DFT results

Li4CuAs2 [R3m, rhombohedral] | r²SCAN | cell volume V (hexagonal axes) 316.3 Å³ | number of formula units Z 3 | volume per atom 15.06 Å³
TaPtSi [P2_1/m, monoclinic] | r²SCAN | volume of the conventional unit cell 92.55 Å³ | number of formula units Z 2
Mg2SnO4 [C2/m] | GGA-PBEsol | unit cell volume 178.0 Å³ | number of formula units Z 2
SrPbCu4O6 [C2/m, monoclinic] | MACE-MPA-0 (machine-learned potential) | unit cell volume 333.3 Å³ | number of formula units Z 2 | volume per atom 13.89 Å³